DFT results

PbLi8O6 [R-3] was studied in PET-OMat-S (machine-learned potential), where its volume of the conventional unit cell (hexagonal axes) equals 428.6 Å³ and its number of formula units Z equals 3.
Within r²SCAN, BiRh6Mg5 [Cmmm] is found to have a volume of the conventional unit cell (Z = 2) of 367.7 Å³.
TaNiPt [P3112] was studied in r²SCAN, where its volume of the conventional unit cell equals 130.5 Å³, its number of formula units Z equals 3 and its volume per atom equals 14.50 Å³.
Cd6Zn2Se5Te3 [P3m1] was studied in PET-OMAD-S (machine-learned potential), where its volume of the conventional unit cell (16 atoms) equals 461.7 Å³ and its volume per atom equals 28.86 Å³.
Within r²SCAN+rVV10, low-temperature Pb3O4 is found to have a volume of the conventional unit cell (28 atoms) of 506.2 Å³.
Within GGA-PBEsol, Sn2HfO6 [Pnnm] is found to have a volume of the conventional unit cell (18 atoms) of 221.4 Å³.
AgK5O2Se [P4/mmm] was studied in PET-MAD-S 1.6 (machine-learned potential), where its volume of the conventional unit cell (Z = 1) equals 253.8 Å³.
P2O5 [C2/c] was studied in r²SCAN, where its volume of the conventional unit cell (28 atoms) equals 289.8 Å³.